Simulation summary

1. A15 V$_3$Ge: SCAN V spin moment 0.13 μB
2. Li2PbSnS2Se2 in P2, P2 order with 44% unlike pairs: r2SCAN+rVV10 (remark: doubtful: it includes the strain energy of another functional's geometry) formation energy per atom -0.93 eV per atom
3. Ag$_2$SiTe$_3$ in Cc: HSE06 + SOC 600 K thermoelectric power (TEP) without doping -385 μV/K, 900 K thermoelectric power (TEP) without doping -197 μV/K
4. Mg2(BO3)F in Pnma: DFT (r2SCAN) conduction-band density-of-states effective mass 0.48 mₑ, N$_c$ at 300 K 8.3e+18 per cm³, splitting between the lowest and second-lowest conduction bands 1.36 eV, hole effective mass m$_h$* 9.4 mₑ, density of states effective mass of holes 18 mₑ, VB effective density of states at 300 K 2e+21 per cm³